crystal  symmetry  method  result
GeSi3  P3m1  DFT-PBEsol  volume of the conventional unit cell (8 atoms) 165.0 Å³
Li2NiGa  F-43m  DFT-PBEsol  cell volume V 195.0 Å³; number of formula units Z 4
CaCo2O4  Pnma  PBE+U  unit cell volume (Z = 4) 268.0 Å³; volume per atom 9.570 Å³
Ti4SeS3Te4  Cm  r²SCAN+D3(BJ)  unit-cell volume 566.4 Å³; number of formula units Z 2; volume per atom 23.60 Å³
La4AgAuSi4  Cm  PET-OMAD-S (machine-learned potential)  unit cell volume (Z = 2) 461.0 Å³
Ca2HfO4  I4/mmm  DFT-PBEsol  unit cell volume (Z = 2) 196.2 Å³; volume per atom 14.02 Å³
TaMoS4  P-6m2  PBE+D3(BJ)  unit cell volume 108.3 Å³; number of atoms in the cell 6
θ-Al2Cu  -  DFT-PBEsol  cell volume (Z = 4) 173.6 Å³
SrPtSn2Ge  I4mm  DFT-PBEsol  volume of the conventional unit cell (10 atoms) 237.3 Å³
LiOsCa2O6  Fm-3m  DFT-PBEsol  cell volume (40 atoms) 440.1 Å³
Bi3PS3  P21/m  r²SCAN+rVV10  unit-cell volume (14 atoms) 370.9 Å³
Hf9ZrInGa3C6Sb  P3m1  DFT-r2SCAN  unit cell volume (Z = 1) 342.7 Å³